Simulation summary

ScAlO3 (I4/mcm)
functional: SevenNet-0+D3(BJ) (machine-learned potential)
cell volume: 190.7 Å³
number of atoms in the cell: 20

YPd2Ga3 (P6/mmm)
functional: r²SCAN
cell volume (6 atoms): 103.6 Å³

rhombohedral Li4CeY3Se8 (lithium cerium yttrium selenide) (R-3m)
functional: r²SCAN
cell volume (hexagonal axes, 48 atoms): 1141 Å³

Li2Ta2SeTe3 (P3m1)
functional: PBEsol
cell volume: 166.7 Å³
number of formula units Z: 1
volume per atom: 20.84 Å³

hexagonal BaAuGe (barium gold germanide) (P-6m2)
functional: r²SCAN
cell volume: 84.79 Å³
number of atoms in the cell: 3

CuAu-I Ga0.5Al0.5As
functional: optB88-vdW
cell volume (4 atoms): 94.24 Å³
volume per atom: 23.56 Å³

magnesite (magnesium carbonate)
functional: r²SCAN
cell volume (hexagonal axes, Z = 6): 278.4 Å³

cubic AgCu3TiS4 (silver copper titanium sulfide) (P-43m)
functional: PBE
cell volume (Z = 1): 172.2 Å³
volume per atom: 19.13 Å³

DyNiGe2 (Immm)
functional: PBE
cell volume (32 atoms): 567.7 Å³

tetragonal ReMoO6 (rhenium molybdenum oxide) (P4/mmm)
functional: MACE-MPA-0 (machine-learned potential)
cell volume: 111.6 Å³
number of atoms in the cell: 8

tetragonal Mn3GeC (I4/mcm)
functional: HSE06
remark: doubtful
cell volume: 285.7 Å³
number of formula units Z: 4

pyrochlore lead pyrotantalate
functional: HSE06
cell volume: 1229 Å³
number of atoms in the cell: 88
volume per atom: 13.97 Å³

tetragonal Cs-Rb-Hg-Bi compound CsRbHg2Bi2 (P4mm)
functional: r2SCAN+SOC
cell volume: 238.7 Å³
number of formula units Z: 1

tetragonal Sr2Ir4AlSi3 (strontium iridium aluminum silicide) (P-4m2)
functional: r²SCAN
cell volume: 178.0 Å³
number of formula units Z: 1

hexagonal ordered Hf0.5Ti0.5Ni2Al (P-6m2)
functional: r²SCAN
cell volume: 109.0 Å³
number of atoms in the cell: 8

monoclinic TiVO4 (titanium vanadium oxide) (P21/m)
functional: r²SCAN
cell volume (Z = 2): 188.6 Å³
volume per atom: 15.72 Å³

tetragonal Ba4CaGe (barium calcium germanide) (P4/mmm)
functional: r²SCAN
cell volume: 1195 Å³
number of formula units Z: 4

orthorhombic Sc4PtGe3 (scandium platinum germanide) (Pmm2)
functional: r²SCAN
cell volume: 153.3 Å³
number of formula units Z: 1

monoclinic Na5Fe2Cr3S10 (sodium iron chromium sulfide) (C2/m)
functional: r²SCAN
cell volume: 720.4 Å³
number of atoms in the cell: 40

monoclinic Sc3AsS2Se4 (Cm)
functional: BEEF-vdW
cell volume (20 atoms): 493.7 Å³

monoclinic LiYI4 (lithium yttrium iodide) (P2/m)
functional: r2SCAN+D3(BJ)
cell volume: 222.3 Å³
number of atoms in the cell: 6

rhombohedral ZrOHI (R-3m)
functional: MACE-MPA-0+D3(BJ) (machine-learned potential)
cell volume (hexagonal axes, 24 atoms): 373.1 Å³
volume per atom: 15.54 Å³

rhombohedral Ti2Fe3Sb2 (titanium iron antimonide) (R3m)
functional: r²SCAN
cell volume (hexagonal axes): 320.2 Å³
number of formula units Z: 3
volume per atom: 15.25 Å³

Sc4SnC2As (P-6m2)
functional: r²SCAN
cell volume: 138.3 Å³
number of formula units Z: 1